Ho3NdS6 (P2_1/m) by r2SCAN meta-GGA → highest lattice vibrational frequency 353 1/cm, highest LO phonon frequency at Γ 353 1/cm, mean vibrational frequency 185 1/cm, Debye temperature from the first moment of the phonon density of states 354 K, largest gap in the phonon spectrum 9 1/cm, vibrational zero-point energy 34.3 meV atom⁻¹
KO8PrS2 (P-1) by r2SCAN meta-GGA → highest lattice vibrational frequency 1257 1/cm, highest LO phonon frequency at Γ 1257 1/cm, mean vibrational frequency 476 1/cm, Debye temperature from the first moment of the phonon density of states 913 K, largest gap in the phonon spectrum 328 1/cm, vibrational zero-point energy 88.5 meV atom⁻¹
Ca5P6Sn2 (Pbam) by r2SCAN meta-GGA → highest lattice vibrational frequency 355 1/cm, highest LO phonon frequency at Γ 355 1/cm, mean vibrational frequency 190 1/cm, Debye temperature from the first moment of the phonon density of states 365 K, largest gap in the phonon spectrum 10 1/cm, vibrational zero-point energy 35.4 meV atom⁻¹
ZrSi2-type HfSi2 by r2SCAN meta-GGA → highest lattice vibrational frequency 460 1/cm, mean vibrational frequency 246 1/cm, Debye temperature from the first moment of the phonon density of states 473 K, largest gap in the phonon spectrum 26 1/cm, vibrational zero-point energy 45.8 meV atom⁻¹, cV(298 K) 0.280 J/g·K
In2SeSn (I-42d) by r2SCAN+rVV10 (remark: may be too low, without LO-TO splitting) → highest lattice vibrational frequency 198 1/cm
AlMo4S8 (F-43m) by r2SCAN meta-GGA → highest lattice vibrational frequency 483 1/cm, highest LO phonon frequency at Γ 474 1/cm, mean vibrational frequency 280 1/cm, Debye temperature from the first moment of the phonon density of states 537 K, largest gap in the phonon spectrum 38 1/cm, vibrational zero-point energy 52.1 meV atom⁻¹
O6PtScTa (P4_2nm) by r2SCAN meta-GGA → highest lattice vibrational frequency 830 1/cm, mean vibrational frequency 385 1/cm, Debye temperature from the first moment of the phonon density of states 739 K, largest gap in the phonon spectrum 26 1/cm, vibrational zero-point energy 71.7 meV atom⁻¹, cV(298 K) 0.320 J/g·K
Ag2F8Ir (C2/m) by r2SCAN+rVV10 (remark: has imaginary modes; may be too low, without LO-TO splitting) → highest lattice vibrational frequency 631 1/cm
CdTe4Zn3 (P-43m) by r2SCAN+rVV10 → highest lattice vibrational frequency 198 1/cm, highest LO phonon frequency at Γ 198 1/cm, mean vibrational frequency 121 1/cm, Debye temperature from the first moment of the phonon density of states 232 K, largest gap in the phonon spectrum 0 1/cm, vibrational zero-point energy 22.5 meV atom⁻¹
AcNaPb2Se4 (I4/mmm) by r2SCAN+rVV10 → highest lattice vibrational frequency 187 1/cm, highest LO phonon frequency at Γ 185 1/cm, mean vibrational frequency 96 1/cm, Debye temperature from the first moment of the phonon density of states 185 K, largest gap in the phonon spectrum 0 1/cm, vibrational zero-point energy 17.9 meV atom⁻¹
GdOPZn (R-3m) by r2SCAN meta-GGA → highest lattice vibrational frequency 548 1/cm, highest LO phonon frequency at Γ 536 1/cm, mean vibrational frequency 233 1/cm, Debye temperature from the first moment of the phonon density of states 447 K, largest gap in the phonon spectrum 33 1/cm, vibrational zero-point energy 43.4 meV atom⁻¹
S7Sb2Ta2 (Imm2) by r2SCAN+rVV10 → highest lattice vibrational frequency 404 1/cm, mean vibrational frequency 218 1/cm, Debye temperature from the first moment of the phonon density of states 419 K, largest gap in the phonon spectrum 35 1/cm, vibrational zero-point energy 40.6 meV atom⁻¹, cV(298 K) 0.296 J/g·K
Co3Mg2O8 (P-1) by r2SCAN+U → highest lattice vibrational frequency 752 1/cm, highest LO phonon frequency at Γ 734 1/cm, mean vibrational frequency 435 1/cm, Debye temperature from the first moment of the phonon density of states 834 K, largest gap in the phonon spectrum 0 1/cm, vibrational zero-point energy 80.9 meV atom⁻¹
C3H4N4 (P-1) by r2SCAN+rVV10 → highest lattice vibrational frequency 3374 1/cm, highest LO phonon frequency at Γ 3374 1/cm, mean vibrational frequency 1104 1/cm, Debye temperature from the first moment of the phonon density of states 2118 K, largest gap in the phonon spectrum 1435 1/cm, vibrational zero-point energy 205.3 meV atom⁻¹
DyPtAs (P63/mmc) by r2SCAN meta-GGA → highest lattice vibrational frequency 250 1/cm, mean vibrational frequency 120 1/cm, Debye temperature from the first moment of the phonon density of states 231 K, largest gap in the phonon spectrum 58 1/cm, vibrational zero-point energy 22.3 meV atom⁻¹, cV(298 K) 0.167 J/g·K
AgCo2F6 (P-1) by r2SCAN+U (remark: may be too low, without LO-TO splitting) → highest lattice vibrational frequency 444 1/cm